DFT results

tetragonal HfScMn$_4$Al$_8$ (space group #123) / HSE (remark: another spin order may be lower) / total spin moment 11.01 μB/formula unit
monoclinic Bi$_2$Ga$_4$S$_9$ (space group #11) / HSE06+D3 / magnetic moment 0.00 μB/formula unit